spinel Y2MgS4 in Fd-3m, interstitial S
functional: HSE06 hybrid DFT
transition level above valence band (+2/+1): 0.50 eV
transition level below conduction band (+2/+1): 2.29 eV
transition level above valence band (+1/0): 0.62 eV
transition level below conduction band (+1/0): 2.16 eV
transition level above valence band (0/-2): 2.78 eV
transition level below conduction band (0/-2): 0.00 eV

PuS (plutonium monosulfide) in P6$_3$/mmc, hexagonal, initial structure: wurtzite
functional: PBEsol+SOC
density of states within about 0.2 eV of the Fermi level: 2.635 states/eV per atom
largest spin moment on one atom: 5.025 μB
largest orbital moment on one atom, in size: 2.255 μB
energy relative to the Pm-3m structure: 54.01 meV/atom

AgICl5 in P-1
functional: r2SCAN+rVV10
nearest neighbours (Ag–Cl): 2.42 Å
nearest neighbours (I–Cl): 2.42 Å

Bi(BF4)3 in P63/m
functional: r2SCAN with HSE06 band edges
remark: only lower bounds
p type limit above valence band: 1.03 eV

C$_{12}$H$_{10}$B$_2$N$_2$O$_2$ in P2$_1$/c, monoclinic
functional: r2SCAN+rVV10
mean electron mass: 3.60 m_e

norbergite-type Fe$_3$BO$_6$
functional: r2SCAN+U
net moment: 0.00 μB/atom

LaPd$_5$InP$_2$ in P4/mmm, tetragonal
functional: r2SCAN meta-GGA
resistivity times mean free path along worst axis: 15.1 ×10⁻¹⁶ Ω m²

AlTa$_4$Te$_8$ in F$\bar{4}$3m, cubic
functional: r2SCAN+rVV10
log moment slope with log volume: 5.60
hydrostatic bulk modulus: 69.0 GPa